Simulation summary

Al2AsSb (Cm)
functional: MACE-MPA-0 (machine-learned potential)
unit cell volume: 420.9 Å³
number of formula units Z: 4
volume per atom: 26.31 Å³

CO2 (R-3c)
functional: rVV10
unit cell volume (hexagonal axes, 72 atoms): 1005 Å³
volume per atom: 13.95 Å³

C10H5ClS3 (P-1)
functional: rVV10
unit cell volume: 496.7 Å³
number of atoms in the cell: 38

CrSc3O6 (R-3)
functional: vdW-DF-cx
unit cell volume (hexagonal axes, Z = 6): 674.4 Å³

SnRhS (P21/c)
functional: LDA
unit cell volume (12 atoms): 215.3 Å³

ordered SrIrSi2.5Ge0.5 (Amm2)
functional: r2SCAN
unit cell volume: 371.4 Å³
number of atoms in the cell: 20

Ta12RhAuSb2 (Pmm2)
functional: PBEsol
unit cell volume: 280.6 Å³
number of formula units Z: 1
volume per atom: 17.54 Å³

MnCo3 (P-6m2)
functional: r2SCAN
remark: doubtful
unit cell volume (Z = 1): 46.43 Å³
volume per atom: 11.61 Å³